First-principles data

Compound; Space group; System; Method; Remark; Result
monoclinic Au3 C2 O8; No. 14; -; r²SCAN shifted to the HSE06 gap; -; "absorption threshold for vertical transitions at α = 10 μm⁻¹ 1.24 eV; limiting efficiency of a 0.5-micrometre-thick solar cell based on the direct absorption spectrum 27.5 %"
orthorhombic Ag1 Pd1 Zr4; No. 65; -; r²SCAN; -; "electric field gradient (EFG) Vzz at palladium nuclei -6.79 ×10²¹ V/m²; quadrupole asymmetry parameter for palladium 0.11; magnitude of e²qQ/h at the Pd site 108 MHz; highest ν_NQR(Pd) 32.4 MHz; electric field gradient (EFG) Vzz at silver nuclei -6.25 ×10²¹ V/m²; quadrupole asymmetry parameter for silver 0.13"
monoclinic Be2 Li2 S3; No. 15; -; HSE06; -; "theoretical lowest direct bandgap 4.90 eV; theoretical Eg (with SOC) 4.70 eV"
monoclinic I3 Lu3 Na2 O12 Te4; No. 13; -; r²SCAN; -; "hull distance 0.0 meV atom⁻¹; cohesive energy (E_coh) 4.64 eV atom⁻¹; mass density 6.45 g/cm3; formation energy E_f calculated with spin–orbit coupling (SOC) -2.038 eV atom⁻¹"
monoclinic Cd2 Mg4 O1 S1 Te4; No. 5; -; r²SCAN; -; cell volume per atom 27.8 Å³/atom
U3CrSb5; P63/mcm; -; r²SCAN; -; "ωp 2.80 eV; root mean square (RMS) electron velocity on the Fermi surface 3.28 ×10⁵ m/s; bulk resistivity × electron mean free path 30.7 ×10⁻¹⁶ Ω m²; minimum unscreened plasma frequency 1.98 eV; maximum plasma frequency 3.97 eV; ρλ product along the best axis 19.7 ×10⁻¹⁶ Ω m²"
K3Tl3PbO8; R-3m; -; r²SCAN shifted to the HSE06 gap; -; "theoretical excess of the optical onset over the energy gap 0.68 eV; absorption threshold for vertical transitions at α = 10 μm⁻¹ 3.37 eV; direct optical absorption coefficient α at λ = 589 nm 0.00 per μm; limiting efficiency of a 0.5-micrometre-thick solar cell based on the direct absorption spectrum 7.8 %"
Fr2Na3Cl5; Immm; -; r²SCAN+rVV10 shifted to the HSE06 gap; -; "index of refraction along a at a wavelength of 589 nm 1.62; nb(589 nm) 1.61; real part of the refractive index for E ∥ c at 589 nm 1.61"
1L-GeSe contacted by W (100); -; -; r²SCAN+rVV10; the sheet didn't stay whole; "unrelaxed work of adhesion 5.56 J/m^2; WF of the contact 4.20 eV; vacuum level shift on adding the 2D layer 0.291 eV"
CrPaS4; C2/c; -; r²SCAN; -; "hull distance 48 meV atom⁻¹; cohesive energy (E_coh) 5.03 eV atom⁻¹; mass density 4.92 g/cm3; formation energy E_f calculated with spin–orbit coupling (SOC) -1.427 eV atom⁻¹"
orthorhombic Al4 O7 Sn1; No. 31; H interstitial (H(i)); DD-RSH-CAM; -; "charge-state transition level (+/-) referenced to the VBM 4.42 eV; charge-state transition level (+/-) under the CBM 1.80 eV"
triclinic F14 Fe7 O2; No. 2; -; r²SCAN+U; -; "hull distance 76 meV atom⁻¹; mass density 3.93 g/cm3"
monoclinic La1 Rh1 Si2; No. 11; -; r²SCAN; -; "electron occupation of the 3p subshell per silicon atom 2.7; silicon 3p band centre (filled states only, Fermi level at zero) -3.62 eV"
tetragonal Hf2 Ni1 Zn1; No. 123; -; r²SCAN; -; "electron occupation of the 5d subshell per hafnium atom 3.4; hafnium 5d band centre (filled states only, Fermi level at zero) -2.31 eV; electron occupation of the 3d subshell per nickel atom 8.8; nickel 3d band centre (filled states only, Fermi level at zero) -2.39 eV; electron occupation of the 3d subshell per zinc atom 9.9; zinc 3d band centre (filled states only, Fermi level at zero) -7.50 eV"
rhombohedral O6 Pb1 Ti1 Zn2; No. 146; -; N12; -; cell volume per atom 11.1 Å³/atom
hexagonal In1 Nb4 S8; No. 194; -; r²SCAN; -; "L* value 65; a* 0.00; color parameter b* -5; C* 5"